DFT results

formula, symmetry, functional, Zr 4d contribution to N(EF) in states per eV per Zr atom, N 2p contribution to N(EF) in states per eV per N atom
Zr4N, Cmce, DFT-r2SCAN, 0.58, 0.062